With r2SCAN+rVV10, we obtain for NpOCl (#166) a me* in the ab plane of 1.2 m0 and an electron effective mass along the c axis of 34 m0. With r2SCAN+rVV10, we obtain for RbLiOsBr₆ (#149) a me* in the ab plane of 7.2 m0. Calculations on C₁₄H₁₀N₂O₄S (#2) with r2SCAN+rVV10 yield a me* at 15° from the (010) plane normal of 15 m0 and a me* (6° from [100]) of 48 m0. With r2SCAN+rVV10, we obtain for Cu₂MgI₄ (#111) a me* in the ab plane of 0.25 m0 and an electron effective mass along the c axis of 0.26 m0. Calculations on FrAg₃S₂ (#164) with r2SCAN+rVV10 yield a me* in the ab plane of 0.56 m0 and an electron effective mass along the c axis of 0.53 m0. Calculations on Ba₂SiSe₂S₂ (#11) with r2SCAN+rVV10 yield an electron effective mass at 8° from c* of 0.51 m0, a me* (8° from [100]) of 1.4 m0 and a conduction-band effective mass along b of 2.9 m0. Calculations on Ba₂Sb₂Se₅ (#4) with r2SCAN+rVV10 yield a me* (2° from [100]) of 0.21 m0, a conduction-band effective mass along b of 1.6 m0 and an electron effective mass at 2° from c* of 2.6 m0. With r2SCAN+rVV10, we obtain for Tl₂PrScTe₄ (#10) an effective mass of electrons along the crystallographic a axis of 0.39 m0 and a conduction-band effective mass along b of 0.62 m0. Calculations on SrCu2(BO3)2 (I-42m) with r2SCAN yield a me* in the ab plane of 1.7 m0 and an electron effective mass along the c axis of 18 m0. Calculations on Cs₅Au₄Br (#71) with r2SCAN yield an effective mass of electrons along the crystallographic a axis of 0.48 m0, a conduction-band effective mass along b of 0.49 m0 and an electron effective mass along the c axis of 1.4 m0. With r2SCAN+rVV10, we obtain for C₁₅H₁₆N₂O₆ (#4) a conduction-band effective mass along b of 10 m0 and an effective mass of electrons at an angle of 8° to the normal of the (100) plane of 20 m0. With r2SCAN, we obtain for Na₂Li₂PdO₄ (#12) a conduction-band effective mass along b of 0.80 m0, an electron effective mass along the c axis of 0.91 m0 and an effective mass of electrons normal to the (100) plane of 11 m0. With r2SCAN, we obtain for BaScF5 (C2/c) an effective mass of electrons along the crystallographic a axis of 10 m0, an electron effective mass along the c axis of 19 m0 and a conduction-band effective mass along b of 21 m0. With r2SCAN+U, we obtain for SrFePuO6 (P-31c) a me* in the ab plane of 13 m0 and an electron effective mass along the c axis of 41 m0. Calculations on LiAc₂TcO₆ (#14) with r2SCAN yield an electron effective mass me* at 13° from c of 4.6 m0, a conduction-band effective mass along b of 7.3 m0 and an effective mass of electrons at an angle of 13° to the normal of the (100) plane of 7.9 m0. With r2SCAN+U, we obtain for BiMnO3 (C2/c) an electron effective mass at 28° from c* of 0.63 m0, a conduction-band effective mass along b of 1.2 m0 and a me* (28° from [100]) of 6.2 m0.